First-principles data

monoclinic CsRbIn2Br6 [Cm, monoclinic]
functional: MS0
unit-cell volume: 888.1 Å³
number of atoms in the cell: 20

1T-HfSe2
functional: PBE+D3(BJ)
conventional cell volume: 72.59 Å³
number of atoms in the cell: 3

rhombohedral La8As3Se5 [R-3m, rhombohedral]
functional: r²SCAN+rVV10
unit cell volume (hexagonal axes, Z = 3): 1374 Å³

tetragonal NiCu3 [I4/mmm, tetragonal]
functional: r²SCAN
unit cell volume: 89.03 Å³
number of atoms in the cell: 8